Simulation summary

* zeta-Fe2N-type CW2: r²SCAN unscreened plasma frequency 5.1 eV, vF,rms 0.51 ×10⁶ m/s, logarithmic moment ωln of the Eliashberg function 18 meV, ħω̄_2 32 meV, product λ⟨ω²⟩ of electron-phonon coupling strength and mean-square phonon energy 770 meV², phonon energy ħω where cumulative λ(ω) reaches λ/2 16 meV
* AlB2 in P6/mmm, no. 191: r²SCAN ħω_p,a 8.4 eV, c-axis plasma frequency 10 eV
* Pd3RhSc4 in P4/mmm, no. 123: r²SCAN unscreened plasma frequency 5.9 eV, vF,rms 0.62 ×10⁶ m/s, logarithmic moment ωln of the Eliashberg function 12 meV, ħω̄_2 16 meV, product λ⟨ω²⟩ of electron-phonon coupling strength and mean-square phonon energy 87 meV², phonon energy ħω where cumulative λ(ω) reaches λ/2 10 meV
* ZrNiBC in P4/nmm: r²SCAN unscreened plasma frequency 4.7 eV, vF,rms 0.44 ×10⁶ m/s, logarithmic moment ωln of the Eliashberg function 33 meV, ħω̄_2 45 meV, product λ⟨ω²⟩ of electron-phonon coupling strength and mean-square phonon energy 1200 meV², phonon energy ħω where cumulative λ(ω) reaches λ/2 26 meV